First-principles data

| crystal | symmetry | functional | remark | result |
|---|---|---|---|---|
| CaVMnP2 (calcium vanadium manganese phosphide) | I-4m2 | PBEsol | - | unit cell volume 152.9 Å³; number of formula units Z 2; volume per atom 15.29 Å³ |
| V5Mo | P2/m | PBEsol | doubtful: it relaxed to a cell whose proportions differ from the given one's by over 8% | unit cell volume (Z = 1) 79.91 Å³ |
| K4CuAs2 (potassium copper arsenide) | R-3m | PET-OMat-S (machine-learned potential) | - | unit cell volume (hexagonal axes, Z = 3) 763.2 Å³ |
| WSnC2 (tungsten tin carbide) | P3m1 | PBEsol | - | unit cell volume 170.5 Å³; number of atoms in the cell 12 |
| Ba4BrIP2 | P2/m | PET-MAD-S 1.6 (machine-learned potential) | - | unit cell volume 312.3 Å³; number of atoms in the cell 8 |
| NdFeTe3 (neodymium iron telluride) | Pnma | r2SCAN+rVV10 | - | unit cell volume 532.4 Å³; number of formula units Z 4 |
| Mn2(SO4)3 | P-1 | r2SCAN+U | - | unit cell volume 435.5 Å³; number of formula units Z 2; volume per atom 12.81 Å³ |
| AsN26Sb3 | P-1 | r2SCAN+rVV10 | - | unit cell volume 899.4 Å³; number of atoms in the cell 60; volume per atom 14.99 Å³ |